Computed values

At the hybrid DFT (HSE06) level, MgZnS2 in R3m shows a high-frequency dielectric constant ε<sub>∞</sub> of 4.41, a RI of 2.10, a birefringence δ of 0.025, a sub-bandgap reflectance of 0.126 and an electronic polarisability of 10.7 Å³ per formula unit.
According to DFT (r2SCAN), Sr<sub>3</sub>CaPtO<sub>6</sub> in R-3c, No. 167 has a high-frequency dielectric constant ε<sub>∞</sub> of 4.21, a vibrational part of the static dielectric constant of 8.20, a RI of 2.05, a birefringence δ of 0.072, a sub-bandgap reflectance of 0.119 and an electronic polarisability of 19.4 Å³ per formula unit.